Calculated properties

r2SCAN meta-GGA predicts that FeCo6Zn3 [P21/m] has a cell volume (20 atoms) of 231.4 Å³. rVV10 predicts that rhombohedral Al2PbBr6 [R3] has a cell volume (hexagonal axes) of 897.7 Å³, a number of atoms in the cell of 27 and a volume per atom of 33.25 Å³. PET-MAD-S 1.6 (machine-learned potential) predicts that Ta11Mo [Immm] has a cell volume of 430.2 Å³ and a number of atoms in the cell of 24. HSE06 hybrid DFT predicts that monoclinic Ag2CdSiSSe3 [Cm] has a cell volume of 400.2 Å³ and a number of formula units Z of 2. r2SCAN+rVV10 gives trigonal NbSn2S5Se [P3m1] a cell volume (Z = 1) of 200.4 Å³ and a volume per atom of 22.27 Å³. rev-vdW-DF2 gives Sn3TiTe8 [C2/m] a cell volume of 728.8 Å³ and a number of formula units Z of 2. r2SCAN meta-GGA predicts that Sc6Ge2SeS3 [C2/m] has a cell volume of 463.7 Å³ and a number of atoms in the cell of 24. MACE-MPA-0 (machine-learned potential) gives HfTiSi2O8 [P3] a cell volume (12 atoms) of 247.3 Å³ and a volume per atom of 20.61 Å³.